Computed values

1. MgZnAsO$_4$F (C2/c): SevenNet-0 (machine-learned potential) cell volume 378.4 Å³, number of atoms in the cell 32, volume per atom 11.83 Å³
2. Zn$_2$Pd$_2$Ca (I4/mmm): DFT-PBEsol volume of the conventional unit cell 362.3 Å³, number of formula units Z 4
3. filled skutterudite Os$_4$LaP$_{12}$: MACE-MPA-0 (machine-learned potential) unit-cell volume (Z = 2) 534.7 Å³, volume per atom 15.73 Å³
4. VMo4 (Fmmm): DFT-PBE volume of the conventional unit cell 306.6 Å³, number of atoms in the cell 20
5. Al$_4$Mn$_3$ (Immm): DFT-r2SCAN cell volume (Z = 2) 201.7 Å³
6. Co$_7$Y$_3$B$_2$ (P6$_3$/mmc): DFT-r2SCAN cell volume V 316.3 Å³, number of formula units Z 2
7. CuLiNaPS$_4$ (I-4): DFT-PBEsol unit cell volume (Z = 2) 306.7 Å³
8. Mn$_4$Fe$_3$BaO$_{12}$ (Im-3): PBE+U volume of the conventional unit cell (40 atoms) 435.6 Å³
9. ZrSe3 (P21/m): OFR2 conventional cell volume (8 atoms) 193.1 Å³
10. Ti$_2$SrPbO$_6$ (P4/mmm): MACE-MPA-0+D3(BJ) (machine-learned potential) volume of the conventional unit cell 121.6 Å³, number of formula units Z 1, volume per atom 12.16 Å³
11. GaBr2I (P63/mmc): DFT-PBEsol unit cell volume (8 atoms) 307.6 Å³
12. ZrCu$_3$CsS$_4$ (C222$_1$): r²SCAN+rVV10 volume of the conventional unit cell (Z = 4) 775.4 Å³, volume per atom 21.54 Å³
13. LiK$_2$Sb (Cmcm): PET-MAD-S 1.6 (machine-learned potential) unit-cell volume (Z = 4) 571.2 Å³, volume per atom 35.70 Å³
14. GaAl3SbAs3 (P3m1): DFT-r2SCAN unit cell volume 195.6 Å³, number of formula units Z 1
15. Ag$_4$V$_3$ (Fmmm): SevenNet-l3i5 (machine-learned potential) (remark: doubtful: the cells may differ in a second way, such as a distortion that only some of them made, so their differences needn't come from the stated change) volume of the unit cell (28 atoms) 440.3 Å³
16. Pd2Pt4Ge3 (Amm2): DFT-PBEsol conventional cell volume 271.2 Å³, number of atoms in the cell 18
17. NbSeBr$_2$ (C2): r²SCAN+D3(BJ) unit cell volume (Z = 4) 437.9 Å³
18. MoVN$_2$ (P-3m1): DFT-PBEsol unit cell volume (4 atoms) 36.42 Å³, volume per atom 9.105 Å³
19. ordered Cd$_{0.5}$Zn$_{0.5}$S$_{0.5}$Se$_{0.5}$ (P3m1): Stillinger-Weber (force field) unit cell volume (12 atoms) 285.7 Å³
20. TiHf$_2$CN$_2$ (P3m1): DFT-PBE conventional cell volume (Z = 1) 67.85 Å³
21. HfOI2 (R3m): rev-vdW-DF2 unit cell volume (hexagonal axes) 285.0 Å³, number of atoms in the cell 12
22. InLu$_2$La (P4/mmm): DFT-HSE06 cell volume V 120.6 Å³, number of atoms in the cell 4
23. InCu$_2$Ba (R-3m): DFT-r2SCAN volume of the conventional unit cell (hexagonal axes) 301.8 Å³, number of formula units Z 3
24. trigonal InAlWO6 (P-31c, #163): DFT-r2SCAN cell volume 198.4 Å³, number of formula units Z 2
25. Ga$_6$O (R-3m): MACE-MPA-0 (machine-learned potential) cell volume (hexagonal axes) 891.9 Å³, number of formula units Z 6, volume per atom 21.24 Å³
26. HgMgS$_2$ (P4/mmm): DFT-PBE volume of the conventional unit cell 80.07 Å³, number of formula units Z 1
27. Sr2MgPbO (P4/mmm): r²SCAN+rVV10 unit cell volume 119.8 Å³, number of formula units Z 1
28. GeAsTe (Pnna): HSE06+D3 unit cell volume 646.8 Å³, number of atoms in the cell 24
29. CuZn (Fd-3m): DFT-HSE06 volume of the conventional unit cell (32 atoms) 419.4 Å³
30. In2S3 (Cc): PBE+D3(BJ) cell volume V (20 atoms) 503.9 Å³
31. Ti3TaVO11 (P21/m): r²SCAN+rVV10 unit-cell volume 371.5 Å³, number of formula units Z 2
32. Al$_2$CuTi (P4/mmm): DFT-PBEsol volume of the unit cell 57.12 Å³, number of formula units Z 1